DFT results

| compound | symmetry | system | method | remark | result |
|---|---|---|---|---|---|
| In7 Te10 | R32, No. 155 | - | r2SCAN with spin–orbit coupling | The undoped crystal's own electrons and holes change the coefficient by 10 μV/K or more up to 10¹⁸ per cm³ at 900 K, and the second set's often at heavier doping and lower temperature too. Those values hang on the gap, and on giving electrons and holes the same relaxation time. r2SCAN usually makes a gap too narrow. In the DFT code and without spin-orbit coupling, HSE06 gives these bands a gap of 1.72 eV | relaxation-time-normalized electrical conductivity of the undoped crystal parallel to the a axis at 600 K 3e-05 ×10¹⁸ per Ω m s; relaxation-time-normalized electrical conductivity of the undoped crystal parallel to the a axis at 900 K 0.0026 ×10¹⁸ per Ω m s; ratio of c-axis electrical conductivity to relaxation time at 600 K without doping 4.4e-05 ×10¹⁸ per Ω m s; ratio of c-axis electrical conductivity to relaxation time at 900 K without doping 0.0035 ×10¹⁸ per Ω m s |
| indium monotelluride | R3m, No. 160 | - | r2SCAN with spin–orbit coupling | The undoped crystal's own electrons and holes change the coefficient by 10 μV/K or more up to 10¹⁸ per cm³ at 900 K, and the second set's often at heavier doping and lower temperature too. Those values hang on the gap, and on giving electrons and holes the same relaxation time. r2SCAN usually makes a gap too narrow. HSE06 gives these bands a gap of 0.90 eV | undoped a-axis Seebeck coefficient at 600 K -377 μV K⁻¹; undoped a-axis Seebeck coefficient at 900 K -294 μV K⁻¹; Seebeck tensor component Scc at 600 K without doping 251 μV K⁻¹; Seebeck tensor component Scc at 900 K without doping 167 μV K⁻¹ |
| Al1 N1 V2 | P63/mmc, No. 194 | - | r2SCAN+DMFT at 600 K with a fixed double counting, paramagnetic | - | paramagnetic DMFT band gap 0.0 eV; DFT+DMFT mass enhancement factor 1.30; coefficient of the T-linear electronic heat capacity per formula unit in DMFT 6.4 mJ/(mol K²); largest equal-time local moment ⟨m_z²⟩^(1/2) from dynamical mean-field theory (DMFT) 1.81 μ_B; max. long-lived local moment mz (DMFT, PM phase) 0.20 μ_B |
| Ge4 Sn2 V6 Y1 | P6/mmm, No. 191 | - | r2SCAN | - | ε2^inter(3 eV) 14; ε2^inter(5 eV) 15 |
| Sm2RuOs3 | P63/mmc | - | r2SCAN | - | mass per unit volume 14.69 g/cm^3; decomposition energy ΔEd (compound minus competing phases) -19 meV per atom; DOS at the Fermi level 1.00 per eV per atom |
| Al2 La1 O6 Sc1 | P4/mmm, No. 123 | at 9 GPa | HSE06 | - | calculated bandgap energy 3.5 eV |
| Ag1 Cu1 In2 Se4 | I-42m, No. 121 | - | GW (G0W0@HSE06) | - | quasiparticle residue at the top of the valence band 0.73; Z_CBM 0.77 |
| Br1 H1 Hf1 Se1 | R3m, No. 160 | - | rev-vdW-DF2 | - | frequency of the lowest Γ-point optical mode (negative values denote imaginary frequencies) 119.3 cm⁻¹ |
| Hf2 S5 Sn1 Te1 | P3m1, No. 156 | +3% biaxial strain in the (0001) plane | rev-vdW-DF2 | - | density of electronic states g(E) within roughly 0.2 eV on either side of the Fermi level 0.113 states/eV per atom; total energy per atom referenced to zero strain 15.65 meV per atom; average in-plane stress (tensile positive) 3.613 GPa |
| a-LaYO3 deposited on 4H-SiC | - | - | r2SCAN with hybrid band edges | a learned potential made the glass | VBO (4H-SiC − LaYO3) 2.29 eV |
| Ga1 Lu1 Nb2 O8 | Cm, No. 8 | - | r2SCAN | doubtful | directionally averaged hole effective mass (harmonic mean) 2.808 m₀ |
| Cd1 Sn2 Te4 Zn1 | P3m1, No. 156 | +2% biaxial strain in the (0001) plane, other dimensions held | sX-LDA | - | calculated minimum vertical band gap 0.634 eV |